First-principles data

According to r2SCAN with HSE06 band edges, the point defect C_O in two-layer pseudowollastonite (monocalcium silicate) (space group C2/c) (site 8f at 0.11 0.31 0.75) (remark: further charges may be stable) has a (0/+) level relative to the valence band maximum of 3.10 eV, a (0/+) level's depth below the conduction band minimum of 3.44 eV, a (−/0) level relative to the valence band maximum of 3.83 eV, a (−/0) level's depth below the conduction band minimum of 2.71 eV, a (2−/−) level relative to the valence band maximum of 4.65 eV and a (2−/−) level's depth below the conduction band minimum of 1.89 eV.

At the r2SCAN with HSE06 band edges level, F on O's site in GeSiO4 (space group P3121) (site 6c at 0.13 0.72 0.79) shows a (0/+) level relative to the valence band maximum of 4.27 eV, a (0/+) level's depth below the conduction band minimum of 2.24 eV, a (−/0) level relative to the valence band maximum of 4.51 eV and a (−/0) level's depth below the conduction band minimum of 1.99 eV.

At the HSE06 level, the point defect V_O in monoclinic RbTmP₄O₁₂ (space group P2₁/c) (site 4e at 0.16 0.71 0.1) (remark: 4f levels left out) shows a (+/2+) level relative to the valence band maximum of 1.85 eV, a (+/2+) level's depth below the conduction band minimum of 5.73 eV, a (0/+) level relative to the valence band maximum of 1.99 eV, a (0/+) level's depth below the conduction band minimum of 5.59 eV, a (−/0) level relative to the valence band maximum of 6.52 eV and a (−/0) level's depth below the conduction band minimum of 1.06 eV.

According to r2SCAN with HSE06 band edges, the point defect V_O in monoclinic Ca₅Si₂O₈(CO₃) (space group P2₁/c) (site 4e at 0.03 0.15 0.62) (remark: further charges may be stable) has a (0/+) level relative to the valence band maximum of 3.38 eV and a (0/+) level's depth below the conduction band minimum of 3.02 eV.

According to r2SCAN with HSE06 band edges, Si on N's site in Al2(CN2)3 (space group R-3c) (remark: further charges may be stable) has a (+/3+) level relative to the valence band maximum of 2.30 eV, a (+/3+) level's depth below the conduction band minimum of 1.87 eV, a (0/+) level relative to the valence band maximum of 2.42 eV, a (0/+) level's depth below the conduction band minimum of 1.75 eV, a (−/0) level relative to the valence band maximum of 3.13 eV and a (−/0) level's depth below the conduction band minimum of 1.04 eV.

According to HSE06, the point defect V_S in orthorhombic CuScHfS₄ (space group Imma) (site 8i at 0.24 0.25 0.01) (remark: further charges may be stable) has a (+/2+) level relative to the valence band maximum of 0.87 eV, a (+/2+) level's depth below the conduction band minimum of 0.03 eV, a (0/+) level relative to the valence band maximum of 0.90 eV and a (0/+) level's depth below the conduction band minimum of 0.00 eV.

According to DD-RSH-CAM, the point defect Nᵢ in orthorhombic beryllium silicon nitride (space group Pna2₁) has a (2+/3+) level relative to the valence band maximum of 0.57 eV, a (2+/3+) level's depth below the conduction band minimum of 6.94 eV, a (+/2+) level relative to the valence band maximum of 0.98 eV, a (+/2+) level's depth below the conduction band minimum of 6.52 eV, a (0/+) level relative to the valence band maximum of 2.96 eV and a (0/+) level's depth below the conduction band minimum of 4.54 eV.

According to r2SCAN with HSE06 band edges, Al on Ti's site in Cu2MgTiS4 (space group I-42m) has a (−/0) level relative to the valence band maximum of 0.16 eV and a (−/0) level's depth below the conduction band minimum of 1.79 eV.

According to r2SCAN with HSE06 band edges, interstitial H in PbB4O7 (space group Pmn21) has a (−/+) level relative to the valence band maximum of 4.13 eV and a (−/+) level's depth below the conduction band minimum of 1.50 eV.

According to r2SCAN, Ge on Ga's site in amorphous Ga2O3 (mean over sites) (remark: the same calculation in HSE06 failed its lab check; a learned potential made the glass) has a (0/+) level relative to the valence band maximum of 3.06 eV, a (−/0) level relative to the valence band maximum of 2.35 eV and a (−/+) level relative to the valence band maximum of 2.70 eV.

At the r2SCAN with HSE06 band edges level, the point defect V_Zn in tetragonal K₃Zn₂F₇ (space group I4/mmm) (remark: further charges may be stable) shows a (2−/−) level relative to the valence band maximum of 2.28 eV and a (2−/−) level's depth below the conduction band minimum of 4.35 eV.

At the HSE06 level, the point defect V_Ga in rhombohedral CdGa₄Sb₄Se (space group R3m) (site 3a at 0 0 0.4) shows a (3−/2−) level relative to the valence band maximum of 0.75 eV and a (3−/2−) level's depth below the conduction band minimum of 0.04 eV.

According to HSE06, the point defect Al_Sn in K2NiF4-type distrontium stannate (space group I4/mmm) (remark: further charges may be stable) has a (−/0) level relative to the valence band maximum of 1.00 eV and a (−/0) level's depth below the conduction band minimum of 3.51 eV.

According to r2SCAN with HSE06 band edges, the point defect Si_P in zinc-blende aluminium phosphide (space group F-43m) has a (−/0) level relative to the valence band maximum of 0.93 eV and a (−/0) level's depth below the conduction band minimum of 1.36 eV.

At the r2SCAN with HSE06 band edges level, the point defect Li_Zn in monoclinic BaZn₂(PO₄)₂ (space group P2₁/c) (site 4e at 0.43 0.07 0.71) (remark: further charges may be stable) shows a (−/0) level relative to the valence band maximum of 1.98 eV and a (−/0) level's depth below the conduction band minimum of 4.13 eV.

At the HSE06 level, the point defect Nb_Zr in 1T-zirconium(IV) sulfide (space group P-3m1) shows a (0/+) level relative to the valence band maximum of 0.91 eV, a (0/+) level's depth below the conduction band minimum of 0.76 eV, a (−/0) level relative to the valence band maximum of 1.48 eV and a (−/0) level's depth below the conduction band minimum of 0.19 eV.

According to HSE06, the point defect O_N in monoclinic yttrium cyanamide (Y₂(CN₂)₃) (space group C2/m) (site 4i at 0.01 0 0.24) has a (−/+) level relative to the valence band maximum of 3.05 eV and a (−/+) level's depth below the conduction band minimum of 0.52 eV.

According to HSE06, the point defect Cdᵢ in tetragonal rubidium tetrachlorocadmate (Rb₂CdCl₄) (space group I4/mmm) (remark: further charges may be stable) has a (0/2+) level relative to the valence band maximum of 3.31 eV and a (0/2+) level's depth below the conduction band minimum of 1.28 eV.

According to HSE06, the point defect Sn_In in a-InGaZnO₄ (mean over sites) (remark: this method failed its lab check; a learned potential made the glass; only 3 of 6 sites gave a value; often metastable) has a (0/+) level relative to the valence band maximum of 3.51 eV and a (0/+) level's depth below the conduction band minimum of -0.76 eV.

At the r2SCAN with HSE06 band edges level, Sn on Bi's site in BaBi2O6 (space group P-31m) shows a (−/0) level relative to the valence band maximum of 1.48 eV and a (−/0) level's depth below the conduction band minimum of 1.34 eV.

At the r2SCAN+rVV10 with HSE06 band edges level, the point defect Al_Zn in tetragonal ordered Cd₀.₅Zn₀.₅Te (space group P-4m2) shows a (0/+) level relative to the valence band maximum of 1.80 eV and a (0/+) level's depth below the conduction band minimum of 0.01 eV.

At the r2SCAN with HSE06 band edges level, the point defect Te_Sb in hexagonal Sr₃SbBO₃ (space group P6₃/mmc) shows a (0/+) level relative to the valence band maximum of 2.65 eV and a (0/+) level's depth below the conduction band minimum of 0.28 eV.

At the r2SCAN level, a vacancy of O next to a vacancy of Y in cubic Y2O3 (space group Ia-3) shows a (2−/−) level relative to the valence band maximum of 3.57 eV and a (3−/2−) level relative to the valence band maximum of 4.68 eV.

According to DD-RSH-CAM, the point defect Pm_Cu in monoclinic LiCuCO₃ (space group P2₁/c) (remark: 4f levels left out) has a (+/2+) level relative to the valence band maximum of 2.51 eV, a (+/2+) level's depth below the conduction band minimum of 3.03 eV, a (0/+) level relative to the valence band maximum of 2.67 eV and a (0/+) level's depth below the conduction band minimum of 2.87 eV.